Calculated properties

When monoclinic Hf₃K₂Se₃S₃ (Cm, no. 8) is calculated with r²SCAN+rVV10, the volume is 25 Å³/atom.
We ran r2SCAN on trigonal potassium aluminum molybdate (P3̄m1, no. 164) and found that its shear modulus is 31 GPa and its Young's modulus is 75 GPa.
When cubic aluminum phosphate (I4̄3m, no. 217) is calculated with r2SCAN, the net magnetic moment is 0.0 μB/atom.
When hexagonal intermetallic NiBe₄Al (P6₃mc, no. 186) is calculated with r2SCAN, the density is 3.73 g/cm³, the energy above competing phases is 25 meV/atom, the cohesive energy is 4.19 eV/atom and the states at Fermi level is 0.25 per eV per atom.
When triclinic lead bismuth oxide (Pb₅Bi₂O₈) (P1, no. 1) is calculated with r²SCAN+rVV10, the volume is 20 Å³/atom.
When tetragonal Mn₂K₂SbP (P4mm, no. 99) is calculated with r2SCAN, the net magnetic moment is 0.0 μB/atom.
When CaInSbTe3 (C2/m) is calculated with rev-vdW-DF2, the formation energy is -0.7 eV/atom.
We ran PBE on a Ti atom occupying a Sn lattice site (next to 4 S and 2 Te) in orthorhombic Sn₂S₃Te (Ima2, no. 46) (sublattice concentration 1/8) and found that its substitution energy is -2.3 eV.
When tetragonal CuYSiSe₄ (I4̄, no. 82) is calculated with r²SCAN+rVV10, the density is 5.17 g/cm³ and the cohesive energy is 4.40 eV/atom.
When tetragonal lanthanum rhodium tin silicide (LaRh₂SnSi) (P4/nmm, no. 129) is calculated with r2SCAN, the formation energy is -1.0 eV/atom.
We ran PBEsol+DMFT at 600 K on CdCl2-type manganese(II) chloride (double counting: following, kelvin: 600) and found that its magnetic ions' share of the states at the poorer edge of the gap by DMFT, taken as 0 if there is no gap or a wide band sets it is 60 % and its mean lasting moment of the Mn atoms by DMFT is 4.9 μB.
In experiments on NbF4 (tetragonal, I4/mmm), the density is 4.01 g/cm³ (298 K). When monoclinic niobium tetrafluoride (C2/m, no. 12) is calculated with r²SCAN+rVV10, the density is 4.32 g/cm³ and the cohesive energy is 5.20 eV/atom.
When rhombohedral gallium bismuth aluminum oxide (Ga₅BiAl₂O₁₂) (R3, no. 146) is calculated with PBE, the formation energy is -2.0 eV/atom.
When orthorhombic sodium manganese iron hydride (NaMnFeH₇) (Imm2, no. 44) is calculated with PBE, the density is 2.84 g/cm³, the energy above competing phases is 55 meV/atom and the cohesive energy is 2.58 eV/atom.
When tetragonal intermetallic Mn₃Ni₈BeAl₄ (P4/mmm, no. 123) is calculated with r2SCAN, the calculated band gap is 0.0 eV.
We ran r²SCAN+D4 on HgI2 (Pmn21) and found that its net magnetic moment is 0.0 μB/atom.